Fm-3m NbN(100) on F-43m GaAs(110) / r2SCAN+rVV10 with HSE06 band edges (remark: this method failed a lab check: a barrier's change between two metals on one substrate) / n-type Schottky barrier 0.975 eV / p-type Schottky barrier 0.330 eV; vs expt.: NbN on GaAs: Schottky barrier for electrons = 0.73 eV (n-type, after 800 C 10 s anneal, I-V)